| Formula | Space group | System | Functional | Remark | VBM depth below vacuum [eV] |
|---|---|---|---|---|---|
| Si2GeC | Cm | (010) surface, 6.9 Å film | PBEsol | - | 4.46 |
| orthorhombic GeSi$_5$(100) surface | Imm2 | H-capped slab of thickness 5.8 Å | HSE06 | - | 5.27 |
| In$_4$TeSe$_2$S | - | 2D slab | PBEsol | doubtful | 5.91 |
| Mg3P2 | Pn-3m | (111) surface, 7.0 Å film | r2SCAN | - | 4.24 |